Simulation summary

With r2SCAN+rVV10, we obtain for zinc triflimide (P2<sub>1</sub>/c) a vibrational free energy (50 K) of 99 meV/atom, a vibrational free energy (100 K) of 96 meV/atom, a vibrational free energy (200 K) of 86 meV/atom, a vibrational free energy (298 K) of 69 meV/atom, a vibrational free energy (600 K) of -12 meV/atom and a vibrational free energy (1000 K) of -170 meV/atom.
Calculations on LuNbO4 (C2/m) with r²SCAN yield a vibrational free energy (50 K) of 65 meV/atom, a vibrational free energy (100 K) of 63 meV/atom, a vibrational free energy (200 K) of 53 meV/atom, a vibrational free energy (298 K) of 35 meV/atom, a vibrational free energy (600 K) of -56 meV/atom and a vibrational free energy (1000 K) of -233 meV/atom.
Calculations on Sc<sub>2</sub>Si<sub>3</sub> (Fdd2) with r²SCAN yield a vibrational free energy (50 K) of 45 meV/atom, a vibrational free energy (100 K) of 44 meV/atom, a vibrational free energy (200 K) of 33 meV/atom, a vibrational free energy (298 K) of 13 meV/atom, a vibrational free energy (600 K) of -90 meV/atom and a vibrational free energy (1000 K) of -284 meV/atom.
With r2SCAN+rVV10, we obtain for Nb2NiSe2S4 (C2/m) a vibrational free energy (50 K) of 42 meV/atom, a vibrational free energy (100 K) of 39 meV/atom, a vibrational free energy (200 K) of 26 meV/atom, a vibrational free energy (298 K) of 2 meV/atom, a vibrational free energy (600 K) of -111 meV/atom and a vibrational free energy (1000 K) of -320 meV/atom.
With r²SCAN, we obtain for α-CaAlF5 (C2/c) a vibrational free energy (50 K) of 60 meV/atom, a vibrational free energy (100 K) of 58 meV/atom, a vibrational free energy (200 K) of 48 meV/atom, a vibrational free energy (298 K) of 30 meV/atom, a vibrational free energy (600 K) of -62 meV/atom and a vibrational free energy (1000 K) of -240 meV/atom.
Calculations on CuIn<sub>3</sub>Sb<sub>2</sub>Te<sub>2</sub> (P-4m2) with r2SCAN+rVV10 yield a vibrational free energy (50 K) of 20 meV/atom, a vibrational free energy (100 K) of 13 meV/atom, a vibrational free energy (200 K) of -16 meV/atom, a vibrational free energy (298 K) of -55 meV/atom, a vibrational free energy (600 K) of -222 meV/atom and a vibrational free energy (1000 K) of -503 meV/atom.
Calculations on CoAl3 (Pnma) with r²SCAN yield a vibrational free energy (50 K) of 48 meV/atom, a vibrational free energy (100 K) of 47 meV/atom, a vibrational free energy (200 K) of 37 meV/atom, a vibrational free energy (298 K) of 17 meV/atom, a vibrational free energy (600 K) of -82 meV/atom and a vibrational free energy (1000 K) of -271 meV/atom.
With r2SCAN+U, we obtain for MgO<sub>10</sub>P<sub>2</sub>V<sub>2</sub> (P2<sub>1</sub>/c) a vibrational free energy (50 K) of 92 meV/atom, a vibrational free energy (100 K) of 91 meV/atom, a vibrational free energy (200 K) of 85 meV/atom, a vibrational free energy (298 K) of 73 meV/atom, a vibrational free energy (600 K) of 5 meV/atom and a vibrational free energy (1000 K) of -136 meV/atom.
Calculations on SbSe<sub>3</sub>V (Pnma) with r2SCAN+rVV10 yield a vibrational free energy (50 K) of 28 meV/atom, a vibrational free energy (100 K) of 23 meV/atom, a vibrational free energy (200 K) of 1 meV/atom, a vibrational free energy (298 K) of -32 meV/atom, a vibrational free energy (600 K) of -175 meV/atom and a vibrational free energy (1000 K) of -425 meV/atom.
Calculations on Na8SnP4 (Fd-3m) with r²SCAN yield a vibrational free energy (50 K) of 30 meV/atom, a vibrational free energy (100 K) of 26 meV/atom, a vibrational free energy (200 K) of 7 meV/atom, a vibrational free energy (298 K) of -23 meV/atom, a vibrational free energy (600 K) of -158 meV/atom and a vibrational free energy (1000 K) of -397 meV/atom.
With r2SCAN+rVV10, we obtain for BaCaCdSb<sub>2</sub> (Cmc2<sub>1</sub>) a vibrational free energy (50 K) of 19 meV/atom, a vibrational free energy (100 K) of 12 meV/atom, a vibrational free energy (200 K) of -17 meV/atom, a vibrational free energy (298 K) of -57 meV/atom, a vibrational free energy (600 K) of -226 meV/atom and a vibrational free energy (1000 K) of -509 meV/atom.
Calculations on LaO<sub>12</sub>Y<sub>7</sub> (C2/c) with r²SCAN yield a vibrational free energy (50 K) of 58 meV/atom, a vibrational free energy (100 K) of 56 meV/atom, a vibrational free energy (200 K) of 47 meV/atom, a vibrational free energy (298 K) of 30 meV/atom, a vibrational free energy (600 K) of -61 meV/atom and a vibrational free energy (1000 K) of -239 meV/atom.